First-principles data

When TaAu (P4/nmm, #129) is calculated with GGA-PBEsol, the mean Fermi velocity is 5.153 10⁵ m/s.
We ran HSE on ordered AuBr0.25Cl0.75 (Amm2, #38) and found that its theoretical band gap is 1.77 eV.
We ran r²SCAN on AgRhSe2 (P63/mmc) and found that its mean Bader basin volume (Ag) is 27.7 Å³, its mean Bader basin volume (Rh) is 15.4 Å³ and its mean Bader basin volume (Se) is 23.1 Å³.
We ran r²SCAN+rVV10 on InGa4Sb5 (R3m) and found that its volume is 29.7 Å³/atom.